Computed values

Li2SrGeS4 in I-42m, no. 121, evaluated at temperature T = 300 K by r²SCAN -> a-axis κph within one 100 nm crystallite 2.7 W m⁻¹ K⁻¹, κL ∥ b (within one 100 nm grain) 2.7 W m⁻¹ K⁻¹, lattice thermal conductivity along the c axis within a single 100 nm grain 2.0 W m⁻¹ K⁻¹
CrHfTaO6 in P42nm, no. 102, evaluated at temperature T = 600 K by r2SCAN+U -> lattice thermal conductivity (kL) 5.3 W m⁻¹ K⁻¹, lattice thermal conductivity κ_pure of isotopically pure material 5.4 W m⁻¹ K⁻¹, κL at 100 nm grain size 3.8 W m⁻¹ K⁻¹, thermal diffusivity of the lattice 1.6 mm²/s, ρc_v 3.33 MJ/(m³ K), anharmonic phonon linewidth as a percentage of phonon frequency (weighted by heat capacity) 3.8